CeThPu₂N₄ (P2/m)
functional: r²SCAN
magnetization M: 0.0 μ_B/atom